First-principles data

La$_3$CuAg$_3$ in Imm2 by r²SCAN -> V$_{zz}$(Cu) 5.49 ×10²¹ V/m², Cu quadrupolar asymmetry parameter η$_Q$ 0.52, Cu quadrupolar coupling constant C$_Q$ (absolute value) 29.2 MHz, highest Cu NQR frequency 15.2 MHz
Ta$_{12}$B$_2$N$_5$ in Cm by r²SCAN -> ρ 15.29 g/cc, energy relative to competing phases 54 meV/atom, atomisation energy per atom 7.89 eV atom⁻¹, N(E$_F$) 0.30 per eV per atom
Ca$_2$TiIr$_4$Ge$_3$ in P$\bar{4}$m2 by r²SCAN -> Drude plasma frequency 3.10 eV, root-mean-square Fermi velocity 3.98 ×10⁵ m/s, product of electrical resistivity ρ and carrier mean free path λ 21.0 ×10⁻¹⁶ Ω m², smallest intraband plasma frequency 1.70 eV, largest intraband plasma frequency 3.60 eV, resistivity–mean free path product along the best axis 15.6 ×10⁻¹⁶ Ω m²
CuZn$_2$AlSe$_4$ in I$\bar{4}$2m by a thermal average over PBEsol's bands (fitted to HSE06's, with spin-orbit coupling) -> hole transport effective mass m*$_σ$ from HSE06 bands 0.847 m_e